DFT results

According to r²SCAN+rVV10, La₁₀Sb₃Se₇ (C2/m) has a D(EF) of 0.50 per eV per atom.
At the r2SCAN level, CuPd₆Ta (P4/mmm) shows a D(EF) of 0.67 per eV per atom.
According to r2SCAN, SnGa₃Au₇ (C2/m) has a D(EF) of 0.30 per eV per atom.
At the r2SCAN level, U₂PH₂S (P3̄m1) shows a D(EF) of 0.32 per eV per atom.
At the r2SCAN level, Cu₁₀ZrLa (Pmmm) shows a D(EF) of 0.68 per eV per atom.
At the r2SCAN level, AlMn₂V₃ (P4mm) shows a D(EF) of 0.65 per eV per atom.
According to r2SCAN, β-SrSi2 (I41/amd) has a D(EF) of 0.28 per eV per atom.
At the r2SCAN level, Pd₂NiHf (P4/mmm) shows a D(EF) of 0.13 per eV per atom.
According to r2SCAN, PtVHf₂ (P4/mmm) has a D(EF) of 0.66 per eV per atom.
At the r2SCAN level, MgTiPd14 (P4/mmm) shows a D(EF) of 0.91 per eV per atom.
At the r2SCAN level, Ag₇Cr (Fm3̄m) shows a D(EF) of 0.26 per eV per atom.
According to r2SCAN, Sc2PtCu (Fm-3m) has a D(EF) of 0.59 per eV per atom.
According to r2SCAN, PdSrSi (P2₁3) has a D(EF) of 0.20 per eV per atom.
At the r²SCAN+rVV10 level, RuOI₂ (Immm) shows a D(EF) of 0.11 per eV per atom.
At the r2SCAN level, ZnCuNiHf (F4̄3m) shows a D(EF) of 0.63 per eV per atom.
According to r2SCAN, Y2Ir12P7 (P-3) has a D(EF) of 0.44 per eV per atom.
At the r2SCAN level, GaCoPt₂ (I4/mmm) shows a D(EF) of 0.25 per eV per atom.
At the r2SCAN level, D024 Pd₃Hf shows a D(EF) of 0.15 per eV per atom.
According to r2SCAN, Ba2Mg6Zn (C2/m) has a D(EF) of 0.63 per eV per atom.
According to r2SCAN, Pt₆Pd₅Sc (Immm) has a D(EF) of 1.30 per eV per atom.
According to r2SCAN, Zr2RhAl (Amm2) has a D(EF) of 0.70 per eV per atom.
According to r²SCAN+rVV10, Y₄SiSbSe₂ (P2/m) has a D(EF) of 0.23 per eV per atom.
According to r2SCAN, Ag₄Pd₃Li₂ (C2/m) has a D(EF) of 0.30 per eV per atom.
According to r2SCAN, Pt₂Hf₃Mg (Pmc2₁) has a D(EF) of 0.59 per eV per atom.